Simulation summary

## Mg2Pd8Sb in C2/m
DFT-r2SCAN results
46 component of the elastic stiffness tensor in Voigt notation: -7.0 GPa

## MgTi5S10 in P-1
DFT-r2SCAN results
24 component of the elastic stiffness tensor in Voigt notation: 9.2 GPa
25 component of the elastic stiffness tensor in Voigt notation: -1.3 GPa
26 component of the elastic stiffness tensor in Voigt notation: 0.2 GPa
34 component of the elastic stiffness tensor in Voigt notation: 29.8 GPa
35 component of the elastic stiffness tensor in Voigt notation: 2.1 GPa
36 component of the elastic stiffness tensor in Voigt notation: -1.1 GPa

## Sc2InGa2 in P4/mbm
DFT-r2SCAN results
11 component of the elastic stiffness tensor in Voigt notation: 151 GPa
12 component of the elastic stiffness tensor in Voigt notation: 53.4 GPa
13 component of the elastic stiffness tensor in Voigt notation: 55.3 GPa
33 component of the elastic stiffness tensor in Voigt notation: 127 GPa
44 component of the elastic stiffness tensor in Voigt notation: 71.5 GPa
66 component of the elastic stiffness tensor in Voigt notation: 48.5 GPa

## YSnSi in Cmcm
DFT-r2SCAN results
11 component of the elastic stiffness tensor in Voigt notation: 143 GPa
12 component of the elastic stiffness tensor in Voigt notation: 55.6 GPa
13 component of the elastic stiffness tensor in Voigt notation: 59.6 GPa
22 component of the elastic stiffness tensor in Voigt notation: 84.1 GPa
23 component of the elastic stiffness tensor in Voigt notation: 40.1 GPa
33 component of the elastic stiffness tensor in Voigt notation: 152 GPa

## Cs2Ag2ZrTe4 in C222
r2SCAN+rVV10 and r2SCAN results
11 component of the elastic stiffness tensor in Voigt notation: 44.6 GPa
12 component of the elastic stiffness tensor in Voigt notation: 15.5 GPa
13 component of the elastic stiffness tensor in Voigt notation: 11.0 GPa
22 component of the elastic stiffness tensor in Voigt notation: 31.1 GPa
23 component of the elastic stiffness tensor in Voigt notation: 15.9 GPa
33 component of the elastic stiffness tensor in Voigt notation: 45.4 GPa

## La5AuIn4 in P4/mmm
DFT-r2SCAN results
11 component of the elastic stiffness tensor in Voigt notation: 69.0 GPa
12 component of the elastic stiffness tensor in Voigt notation: 34.9 GPa
13 component of the elastic stiffness tensor in Voigt notation: 49.8 GPa
33 component of the elastic stiffness tensor in Voigt notation: 69.5 GPa
44 component of the elastic stiffness tensor in Voigt notation: 32.6 GPa
66 component of the elastic stiffness tensor in Voigt notation: 35.3 GPa

## Ti2Fe2Pt2GaAl in P-4m2
DFT-r2SCAN results
11 component of the elastic stiffness tensor in Voigt notation: 298 GPa
12 component of the elastic stiffness tensor in Voigt notation: 84.7 GPa
13 component of the elastic stiffness tensor in Voigt notation: 144 GPa
33 component of the elastic stiffness tensor in Voigt notation: 245 GPa
44 component of the elastic stiffness tensor in Voigt notation: 105 GPa
66 component of the elastic stiffness tensor in Voigt notation: 46.6 GPa

## CuHfNS in R-3m
DFT-r2SCAN results
11 component of the elastic stiffness tensor in Voigt notation: 240 GPa
12 component of the elastic stiffness tensor in Voigt notation: 141 GPa
13 component of the elastic stiffness tensor in Voigt notation: 96.4 GPa
33 component of the elastic stiffness tensor in Voigt notation: 234 GPa
44 component of the elastic stiffness tensor in Voigt notation: 70.6 GPa
14 component of the elastic stiffness tensor in Voigt notation: -11.3 GPa

## NiCo5O12 in P-1
r2SCAN+U+rVV10 results
11 component of the elastic stiffness tensor in Voigt notation: 340 GPa
12 component of the elastic stiffness tensor in Voigt notation: 103 GPa
13 component of the elastic stiffness tensor in Voigt notation: 20.6 GPa
22 component of the elastic stiffness tensor in Voigt notation: 362 GPa
23 component of the elastic stiffness tensor in Voigt notation: 22.0 GPa
33 component of the elastic stiffness tensor in Voigt notation: 49.7 GPa

## Ba2SrPt in Cmmm
r2SCAN+rVV10 results
remark: elastically unstable
44 component of the elastic stiffness tensor in Voigt notation: -9.4 GPa
55 component of the elastic stiffness tensor in Voigt notation: 5.7 GPa
66 component of the elastic stiffness tensor in Voigt notation: 12.3 GPa

## Pt2Cu3Au2 in C2/m
DFT-r2SCAN results
44 component of the elastic stiffness tensor in Voigt notation: 27.1 GPa
55 component of the elastic stiffness tensor in Voigt notation: 44.5 GPa
66 component of the elastic stiffness tensor in Voigt notation: 71.0 GPa
15 component of the elastic stiffness tensor in Voigt notation: 23.7 GPa
25 component of the elastic stiffness tensor in Voigt notation: -0.6 GPa
35 component of the elastic stiffness tensor in Voigt notation: -0.6 GPa

## BaFeBP2O9 in P-1
r2SCAN+U results
24 component of the elastic stiffness tensor in Voigt notation: -3.7 GPa
25 component of the elastic stiffness tensor in Voigt notation: -12.1 GPa
26 component of the elastic stiffness tensor in Voigt notation: 5.8 GPa
34 component of the elastic stiffness tensor in Voigt notation: -3.5 GPa
35 component of the elastic stiffness tensor in Voigt notation: 6.2 GPa
36 component of the elastic stiffness tensor in Voigt notation: -0.2 GPa

## NiGaGe in R-3m
DFT-r2SCAN results
11 component of the elastic stiffness tensor in Voigt notation: 188 GPa
12 component of the elastic stiffness tensor in Voigt notation: 90.5 GPa
13 component of the elastic stiffness tensor in Voigt notation: 82.5 GPa
33 component of the elastic stiffness tensor in Voigt notation: 189 GPa
44 component of the elastic stiffness tensor in Voigt notation: 30.5 GPa
14 component of the elastic stiffness tensor in Voigt notation: -4.2 GPa

## MgNi2As2 in C2/m
DFT-r2SCAN results
44 component of the elastic stiffness tensor in Voigt notation: 15.7 GPa
55 component of the elastic stiffness tensor in Voigt notation: 26.3 GPa
66 component of the elastic stiffness tensor in Voigt notation: 56.6 GPa
15 component of the elastic stiffness tensor in Voigt notation: -2.5 GPa
25 component of the elastic stiffness tensor in Voigt notation: -3.2 GPa
35 component of the elastic stiffness tensor in Voigt notation: 1.2 GPa

## Ca2Zn3Ga4Sn in P-4m2
DFT-r2SCAN results
11 component of the elastic stiffness tensor in Voigt notation: 105 GPa
12 component of the elastic stiffness tensor in Voigt notation: 36.7 GPa
13 component of the elastic stiffness tensor in Voigt notation: 32.4 GPa
33 component of the elastic stiffness tensor in Voigt notation: 144 GPa
44 component of the elastic stiffness tensor in Voigt notation: 34.8 GPa
66 component of the elastic stiffness tensor in Voigt notation: 32.7 GPa

## C6H13Cl2Fe2NO11 in Cc
r2SCAN+U+rVV10 results
46 component of the elastic stiffness tensor in Voigt notation: 0.4 GPa

## ZrMnAu4 in P4/mmm
DFT-r2SCAN results
11 component of the elastic stiffness tensor in Voigt notation: 161 GPa
12 component of the elastic stiffness tensor in Voigt notation: 138 GPa
13 component of the elastic stiffness tensor in Voigt notation: 120 GPa
33 component of the elastic stiffness tensor in Voigt notation: 218 GPa
44 component of the elastic stiffness tensor in Voigt notation: 49.9 GPa
66 component of the elastic stiffness tensor in Voigt notation: 92.7 GPa

## CaLaZnGe in F-43m
DFT-r2SCAN results
11 component of the elastic stiffness tensor in Voigt notation: 79.5 GPa
12 component of the elastic stiffness tensor in Voigt notation: 38.5 GPa
44 component of the elastic stiffness tensor in Voigt notation: 38.2 GPa

## Sc2GaGe in P21/m
DFT-r2SCAN results
46 component of the elastic stiffness tensor in Voigt notation: 16.7 GPa

## C8H12CdCl2N6O6 in P-1
r2SCAN+rVV10 results
45 component of the elastic stiffness tensor in Voigt notation: 1.7 GPa
46 component of the elastic stiffness tensor in Voigt notation: -1.9 GPa
56 component of the elastic stiffness tensor in Voigt notation: -1.8 GPa

## CaAg2SiS4 in I222
DFT-r2SCAN results
44 component of the elastic stiffness tensor in Voigt notation: 13.4 GPa
55 component of the elastic stiffness tensor in Voigt notation: 11.2 GPa
66 component of the elastic stiffness tensor in Voigt notation: 15.4 GPa

## Ga3Al7 in C2/m
DFT-r2SCAN results
11 component of the elastic stiffness tensor in Voigt notation: 112 GPa
12 component of the elastic stiffness tensor in Voigt notation: 67.0 GPa
13 component of the elastic stiffness tensor in Voigt notation: 68.7 GPa
22 component of the elastic stiffness tensor in Voigt notation: 99.5 GPa
23 component of the elastic stiffness tensor in Voigt notation: 73.4 GPa
33 component of the elastic stiffness tensor in Voigt notation: 106 GPa

## BaAgAuSnSe4 in C2
r2SCAN+rVV10 results
44 component of the elastic stiffness tensor in Voigt notation: 12.0 GPa
55 component of the elastic stiffness tensor in Voigt notation: 12.8 GPa
66 component of the elastic stiffness tensor in Voigt notation: 11.3 GPa
15 component of the elastic stiffness tensor in Voigt notation: -12.8 GPa
25 component of the elastic stiffness tensor in Voigt notation: 0.5 GPa
35 component of the elastic stiffness tensor in Voigt notation: -7.6 GPa

## MgVAsO6 in P-31c
DFT-r2SCAN results
11 component of the elastic stiffness tensor in Voigt notation: 325 GPa
12 component of the elastic stiffness tensor in Voigt notation: 156 GPa
13 component of the elastic stiffness tensor in Voigt notation: 63.8 GPa
33 component of the elastic stiffness tensor in Voigt notation: 182 GPa
44 component of the elastic stiffness tensor in Voigt notation: 56.2 GPa
15 component of the elastic stiffness tensor in Voigt notation: 6.0 GPa

## CsSr2Cl5 in Immm
r2SCAN+rVV10 results
44 component of the elastic stiffness tensor in Voigt notation: 13.7 GPa
55 component of the elastic stiffness tensor in Voigt notation: 12.1 GPa
66 component of the elastic stiffness tensor in Voigt notation: 8.2 GPa

## CaNi3Al2 in P6/mmm
DFT-r2SCAN results
11 component of the elastic stiffness tensor in Voigt notation: 193 GPa
12 component of the elastic stiffness tensor in Voigt notation: 56.1 GPa
13 component of the elastic stiffness tensor in Voigt notation: 77.9 GPa
33 component of the elastic stiffness tensor in Voigt notation: 243 GPa
44 component of the elastic stiffness tensor in Voigt notation: 75.9 GPa

## La3SnSi in Cmmm
DFT-r2SCAN results
11 component of the elastic stiffness tensor in Voigt notation: 107 GPa
12 component of the elastic stiffness tensor in Voigt notation: 41.8 GPa
13 component of the elastic stiffness tensor in Voigt notation: 27.8 GPa
22 component of the elastic stiffness tensor in Voigt notation: 76.4 GPa
23 component of the elastic stiffness tensor in Voigt notation: 35.1 GPa
33 component of the elastic stiffness tensor in Voigt notation: 87.8 GPa

## Sc6NbIn5 in Cmmm
DFT-r2SCAN results
11 component of the elastic stiffness tensor in Voigt notation: 148 GPa
12 component of the elastic stiffness tensor in Voigt notation: 23.0 GPa
13 component of the elastic stiffness tensor in Voigt notation: 70.3 GPa
22 component of the elastic stiffness tensor in Voigt notation: 150 GPa
23 component of the elastic stiffness tensor in Voigt notation: 64.6 GPa
33 component of the elastic stiffness tensor in Voigt notation: 98.1 GPa

## BaLa5Te6 in C2/m
r2SCAN+rVV10 results
46 component of the elastic stiffness tensor in Voigt notation: 25.1 GPa

## CaPtGa6 in P4/mmm
DFT-r2SCAN results
11 component of the elastic stiffness tensor in Voigt notation: 121 GPa
12 component of the elastic stiffness tensor in Voigt notation: 42.8 GPa
13 component of the elastic stiffness tensor in Voigt notation: 71.3 GPa
33 component of the elastic stiffness tensor in Voigt notation: 122 GPa
44 component of the elastic stiffness tensor in Voigt notation: 28.8 GPa
66 component of the elastic stiffness tensor in Voigt notation: 23.1 GPa

## Fe2GeO5 in P-1
r2SCAN+U results
24 component of the elastic stiffness tensor in Voigt notation: -4.7 GPa
25 component of the elastic stiffness tensor in Voigt notation: -5.0 GPa
26 component of the elastic stiffness tensor in Voigt notation: -5.1 GPa
34 component of the elastic stiffness tensor in Voigt notation: 7.9 GPa
35 component of the elastic stiffness tensor in Voigt notation: -15.2 GPa
36 component of the elastic stiffness tensor in Voigt notation: -2.2 GPa

## Hf3PN in Cmcm
DFT-r2SCAN results
11 component of the elastic stiffness tensor in Voigt notation: 353 GPa
12 component of the elastic stiffness tensor in Voigt notation: 121 GPa
13 component of the elastic stiffness tensor in Voigt notation: 117 GPa
22 component of the elastic stiffness tensor in Voigt notation: 286 GPa
23 component of the elastic stiffness tensor in Voigt notation: 128 GPa
33 component of the elastic stiffness tensor in Voigt notation: 392 GPa